We ran DFT-r2SCAN on In2 S1 Te1 (space group Ima2) (+2.4% biaxial (001) strain at constant perpendicular cell length) and found that its strain energy is 5.708 meV/atom and its mean in-plane stress σ∥ (positive = tensile) is 1.248 GPa.
We ran DFT-PBEsol on K2RbBiF6 (space group R3) (+2% biaxial strain in the (11-20) plane) and found that its strain energy is 1.647 meV/atom and its mean in-plane stress σ∥ (positive = tensile) is 0.623 GPa.
When rock-salt RbF (space group Fm-3m) (uniaxial strain ε = +1% along [001]) is calculated with PET-OMAD-S+D3(BJ) (machine-learned potential), the strain energy is 0.428 meV/atom and the applied uniaxial stress (σ > 0 for tension) is 0.632 GPa.
When Ge3 Si6 Sn1 (space group Imm2) (+3% (100) biaxial strain) is calculated with r2SCAN+rVV10, the strain energy is 22.72 meV/atom and the mean in-plane stress σ∥ (positive = tensile) is 5.274 GPa.
When delafossite PdCoO2 (+0.8% (10-10) biaxial strain) is calculated with PET-OMat-S (machine-learned potential), the strain energy is 1.652 meV/atom and the mean in-plane stress σ∥ (positive = tensile) is 3.192 GPa.
When Al1 B1 P2 (space group R3m) (uniaxial strain ε = +2% along [0001]) is calculated with DFT-PBEsol, the strain energy is 4.994 meV/atom and the applied uniaxial stress (σ > 0 for tension) is 5.057 GPa.
We ran CHGNet 0.3.0 (machine-learned potential) on Al3 In1 N4 (space group R3m) (+2.4% (0001) biaxial strain) and found that its strain energy is 11.67 meV/atom and its mean in-plane stress σ∥ (positive = tensile) is 6.556 GPa.
We ran MACE-MPA-0 (machine-learned potential) on Al1 Ba2 Nb1 O6 (space group Fm-3m) (uniaxial strain ε = +3% along [111]) and found that its strain energy is 9.949 meV/atom and its applied uniaxial stress (σ > 0 for tension) is 7.959 GPa.
We ran DFT (LDA) on hexagonal GeSb4Te7 (space group P-3m1) (+2.4% uniaxial strain along [1-100]) and found that its strain energy is 3.236 meV/atom and its applied uniaxial stress (σ > 0 for tension) is 1.466 GPa.
We ran PET-OMAD-S+D3(BJ) (machine-learned potential) on Zn2STe (space group P-4m2) (+1.6% uniaxial strain along [001], other dimensions held) and found that its strain energy is 1.648 meV/atom and its applied uniaxial stress (σ > 0 for tension) is 1.436 GPa.
We ran DFT-PBEsol on Al2 In1 N3 (space group P-3m1) (uniaxial strain ε = +2% along [1-100]) and found that its strain energy is 4.215 meV/atom and its applied uniaxial stress (σ > 0 for tension) is 6.894 GPa.
When Ni7 W1 (space group Fm-3m) (+2.4% strain along [111], no Poisson relaxation) is calculated with MEAM (force field), the strain energy is 8.886 meV/atom and the applied uniaxial stress (σ > 0 for tension) is 10.03 GPa.
When Ba3Nb2SnO9 (space group P-3m1) (+1% biaxial strain in the (10-10) plane) is calculated with SevenNet-0 (machine-learned potential), the strain energy is 1.976 meV/atom and the mean in-plane stress σ∥ (positive = tensile) is 2.101 GPa.